Simulation summary

Compound	Symmetry	Theory	ΔE<sub>mix</sub> vs. P4/mmm ZrRuIr<sub>2</sub> and P4/mmm ZrRuRh<sub>2</sub> [meV atom⁻¹]
ZrRuIrRh	Pmmm	MACE-MPA-0 (machine-learned potential)	-1.107